Ti3Ru3Rh2Ge2 (P4/nmm, no. 129); r2SCAN; volume of the conventional unit cell 281.8 Å³; number of atoms in the cell 20